[r2SCAN] CaZn2O3 (calcium zinc oxide) in Pnma: calculated bandgap = 2.17 eV